Computed values

Ca6Nb2S11 [P-3] by DFT (r2SCAN) => unit cell volume (Z = 1) 541.5 Å³
monoclinic Y7ScO4 [C2] by MACE-MPA-0 (machine-learned potential) => unit cell volume (Z = 2) 469.0 Å³, volume per atom 19.54 Å³
beta-MoB [Cmcm] by r2SCAN-L => unit cell volume 83.04 Å³, number of formula units Z 4
SrB2C2 [I4/mcm] by r2SCANh => unit cell volume 237.0 Å³, number of formula units Z 4
monoclinic Na2NiCl2F2 [C2/m] by r2SCAN+U => unit cell volume 235.5 Å³, number of formula units Z 2
triclinic W5TcAs12 [P1] by DFT (r2SCAN) => unit cell volume 610.2 Å³, number of formula units Z 2
orthorhombic AgCuAl [Imm2] by DFT (PBEsol) => unit cell volume (6 atoms) 84.72 Å³, volume per atom 14.12 Å³
Cu2FeSiTe4 [Fmm2] by SevenNet-0 (machine-learned potential) => unit cell volume (32 atoms) 859.9 Å³, volume per atom 26.87 Å³
Ir3Pt [P-6m2] by DFT-LDA => unit cell volume (Z = 1) 56.77 Å³
PbSiS3 [Cmce] by DFT (r2SCAN) => unit cell volume (Z = 8) 1057 Å³
Ti2MoNbRu4 [Pmmm] by AM05 => unit cell volume 115.6 Å³, number of formula units Z 1, volume per atom 14.45 Å³
monoclinic Ru2Co2Al7 [C2/m] by DFT (PBEsol) => unit cell volume (Z = 2) 303.3 Å³
WRu2Ni [I4/mmm] by DFT (r2SCAN) => unit cell volume (8 atoms) 107.3 Å³, volume per atom 13.42 Å³
monoclinic KSn4S8 [C2/m] by r2SCAN+rVV10 => unit cell volume 1289 Å³, number of formula units Z 4, volume per atom 24.78 Å³
tetragonal Nb2CuGe [P4/mmm] by DFT (PBEsol) => unit cell volume 60.95 Å³, number of atoms in the cell 4
orthorhombic Nb3B4 [Immm] by SevenNet-l3i5 (machine-learned potential) => unit cell volume (Z = 2) 148.5 Å³